Calculated properties

formula	space group	method	remark	result
lutetium orthotantalate	P-4m2	r2SCAN	-	unit cell volume 67.14 Å³; number of atoms in the cell 6
Fr<sub>4</sub>NaBr<sub>5</sub>	I4	r2SCAN+rVV10	-	unit cell volume 893.6 Å³; number of formula units Z 2
TaW<sub>5</sub>N<sub>6</sub>	Pm	PET-OMat-S (machine-learned potential)	-	unit cell volume 125.7 Å³; number of atoms in the cell 12; volume per atom 10.48 Å³
Cs<sub>3</sub>VF<sub>8</sub>	Cm	r2SCAN+U	-	unit cell volume 481.7 Å³; number of atoms in the cell 24
BaCa<sub>7</sub>Mn<sub>15</sub>BeP<sub>16</sub>	Cm	r2SCAN	-	unit cell volume 1578 Å³; number of atoms in the cell 80
Pt<sub>2</sub>Si<sub>3</sub>	P6<sub>3</sub>/mmc	revPBE	-	unit cell volume 164.0 Å³; number of formula units Z 2
ordered W<sub>0.75</sub>Mo<sub>0.25</sub>S<sub>2</sub>	P-6m2	GFN1-xTB (tight binding)	-	unit cell volume (12 atoms) 205.7 Å³; volume per atom 17.14 Å³
Zr2TiSn2Se10	P3m1	HSE06+D3	-	unit cell volume (15 atoms) 383.2 Å³
NbW<sub>4</sub>Mo	Amm2	HSE06	-	unit cell volume (Z = 2) 192.2 Å³
Al4AsP3	P-43m	PBEsol	-	unit cell volume 168.4 Å³; number of formula units Z 1
diruthenium trisilicide	P6<sub>3</sub>/mmc	HSE06	-	unit cell volume (10 atoms) 145.3 Å³
Hg4PbSe4Te	Imm2	r2SCAN	-	unit cell volume (Z = 2) 654.7 Å³; volume per atom 32.74 Å³
AlB<sub>2</sub>N<sub>3</sub>	Amm2	rVV10	-	unit cell volume (24 atoms) 250.0 Å³
TlPr<sub>2</sub>MnTe<sub>5</sub>	C2/m	r2SCAN	-	unit cell volume (Z = 4) 1321 Å³; volume per atom 36.70 Å³
Ga<sub>6</sub>AsP<sub>2</sub>Sb<sub>3</sub>	C2/m	PET-OMAD-S (machine-learned potential)	-	unit cell volume (24 atoms) 483.3 Å³; volume per atom 20.14 Å³
ZnBe<sub>31</sub>O<sub>32</sub>	P-4m2	r2SCAN	-	unit cell volume 446.1 Å³; number of formula units Z 1; volume per atom 6.970 Å³
V<sub>2</sub>Ti<sub>3</sub>Si<sub>4</sub>	P2<sub>1</sub>/c	PBEsol	-	unit cell volume 253.9 Å³; number of atoms in the cell 18; volume per atom 14.10 Å³
Pb<sub>3</sub>ZnSSe<sub>3</sub>	Amm2	GAM	doubtful: it relaxed to a cell whose proportions differ from the given one's by over 8%	unit cell volume (16 atoms) 511.3 Å³
Ta<sub>3</sub>Te<sub>4</sub>Se<sub>2</sub>	P3m1	r2SCAN+rVV10	-	unit cell volume 238.8 Å³; number of formula units Z 1
HfVN<sub>2</sub>	R3m	PBEsol	-	unit cell volume (hexagonal axes) 150.1 Å³; number of formula units Z 3
HfZrCN	P3m1	LDA	-	unit cell volume 47.36 Å³; number of formula units Z 1
orthorhombic Fe<sub>7</sub>C<sub>3</sub>	Pnma	revPBE	-	unit cell volume 369.2 Å³; number of formula units Z 4
tetragonal diplatinum silicide	-	MACE-MPA-0 (machine-learned potential)	doubtful	unit cell volume 93.67 Å³; number of formula units Z 2
Pb2HfTiO6	R3m	MACE-MPA-0 (machine-learned potential)	-	unit cell volume (hexagonal axes) 411.9 Å³; number of formula units Z 3